First-principles data

crystal; symmetry; theory; result
lithium (Li); P6/mmm; DFT (PBE); "unit cell volume 60.81 Å³; number of atoms in the cell 3"
SrNiPt; P6̄m2; r2SCAN meta-GGA; unit cell volume (Z = 1) 64.86 Å³
Sn₃GeO₈; P4̄m2; PET-OMAD-S (machine-learned potential); "unit cell volume 155.4 Å³; number of formula units Z 1; volume per atom 12.95 Å³"
ZnAs₂Te; R3m; rev-vdW-DF2; "unit cell volume (hexagonal axes) 305.3 Å³; number of formula units Z 3"
AlGaSSe₂; Imm2; r2SCAN meta-GGA; "unit cell volume 549.3 Å³; number of formula units Z 4"
GeSiS3; P-1; r²SCAN+rVV10; unit cell volume (40 atoms) 946.0 Å³
PdNb2Se6; C2/m; r²SCAN+D3(BJ); unit cell volume (18 atoms) 396.5 Å³
CaAl₂Ga₂O₇; P1̄; DFT (PBE); unit cell volume (24 atoms) 321.3 Å³